{"compound": "HfO2", "space_group": "Pca21", "system": "As migration by the interstitial mechanism, polar orthorhombic, charge -1", "method": "r²SCAN", "migration energy barrier along the [1 0 0] direction [eV]": 0.56, "two-dimensional migration barrier ΔE_m in the (0 1 0) plane (upper limit) [eV]": 1.27, "activation barrier for 3D migration (upper bound) [eV]": 2.08}
{"compound": "pyrite-type ruthenium disulphide", "space_group": "#205", "method": "r2SCAN + spin-orbit coupling", "remark": "The undoped crystal's own electrons and holes change the coefficient by 10 μV/K or more up to 10¹⁸ per cm³ at 600 K and up to 10¹⁹ at 900 K, and the second set's often at heavier doping and lower temperature too. Those values, of which some even have their sign reversed, hang on the gap, and on giving electrons and holes the same relaxation time. r2SCAN usually makes a gap too narrow. HSE06 gives these bands a gap of 1.72 eV", "undoped Seebeck coefficient at 600 K in the density-of-states scattering model [μV/K]": -671, "undoped Seebeck coefficient at 900 K in the density-of-states scattering model [μV/K]": -427}